Within HSE06, C in an interstitial position paired with H in an interstitial position in diamond cubic Si (Fd-3m) is found to have a magnetic moment (q = +1) of 0 μB, a magnetic moment (q = 0) of 1 μB and a magnetic moment (q = -1) of 0 μB.
Within HSE06, Ca at the Hf position paired with Sr at the Hf position in monoclinic HfO<sub>2</sub> (remark: the host may rearrange around Ca_Hf–Sr_Hf(0); another spin is within 0.1 eV) is found to have a magnetic moment (q = 0) of 2 μB.
Within HSE06, a Zr vacancy defect paired with H in an interstitial position in ordered Hf<sub>0.5</sub>Zr<sub>0.5</sub>O<sub>2</sub> (Pc) (alloy in an ordered configuration) (remark: v_Zr–H_i(-5) may not be converged) is found to have a magnetic moment (q = -5) of 0 μB.
Within HSE06, S at the O position paired with F in an interstitial position in α-quartz SiO<sub>2</sub> (P3<sub>2</sub>21) is found to have a magnetic moment (q = +1) of 0 μB, a magnetic moment (q = 0) of 1 μB and a magnetic moment (q = -1) of 0 μB.
Within HSE06, substitutional S in diamond-cubic Ge (Fd-3m) is found to have a magnetic moment (q = +2) of 0 μB, a magnetic moment (q = +1) of 1 μB and a magnetic moment (q = 0) of 0 μB.
Within HSE06, Ga at the Si position paired with P at the Ge position in zinc-blende Si<sub>0.5</sub>Ge<sub>0.5</sub> (F-43m) (alloy in an ordered configuration) is found to have a magnetic moment (q = 0) of 0 μB.
Within HSE06, Y at the Ca position paired with interstitial F in cubic CaF<sub>2</sub> (Fm-3m) (remark: the host may rearrange around Y_Ca–F_i(-2)) is found to have a magnetic moment (q = -2) of 0 μB.
Within HSE06, Al on La's site next to interstitial H in hexagonal La2O3 (P-3m1) is found to have a magnetic moment (q = +1) of 0 μB and a magnetic moment (q = -1) of 0 μB.
Hf at the Zr position paired with La at the Zr position in m-ZrO<sub>2</sub> was studied in HSE06, where its magnetic moment (q = +2) equals 3 μB, its magnetic moment (q = 0) equals 1 μB and its magnetic moment (q = -1) equals 0 μB.
Within HSE06, Cu at the Ga position paired with Te at the As position in zinc-blende GaAs (F-43m) is found to have a magnetic moment (q = 0) of 1 μB and a magnetic moment (q = -1) of 0 μB.
Ge on Y's site next to Ge on Y's site in cubic Y2O3 (Ia-3) was studied in HSE06, where its magnetic moment (q = +2) equals 0 μB, its magnetic moment (q = 0) equals 0 μB and its magnetic moment (q = -2) equals 0 μB.
Within HSE06, interstitial N paired with interstitial N in wurtzite GaN is found to have a magnetic moment (q = +2) of 0 μB, a magnetic moment (q = +1) of 1 μB and a magnetic moment (q = 0) of 0 μB.
Al at the Zn position paired with Cl at the S position in zinc-blende ZnS (F-43m) was studied in HSE06 (remark: Al_Zn–Cl_S(+2) is lower with its parts further apart), where its magnetic moment (q = +2) equals 0 μB.
C at the N position paired with a B vacancy defect in h-BN (P6<sub>3</sub>/mmc) was studied in HSE06 (remark: C_N–v_B(-3) may not be converged; C_N–v_B can rearrange into a lower defect), where its magnetic moment (q = -3) equals 1 μB.
Within HSE06, Li at the Ga position paired with Li at the Ga position in β-Ga<sub>2</sub>O<sub>3</sub> (C2/m) (remark: Li_Ga–Li_Ga(-4) may not be converged) is found to have a magnetic moment (q = -4) of 0 μB.
Within HSE06, Mg at the Si position paired with Mg at the Si position in β-Si<sub>3</sub>N<sub>4</sub> (remark: the host may rearrange around Mg_Si–Mg_Si(0)) is found to have a magnetic moment (q = 0) of 2 μB.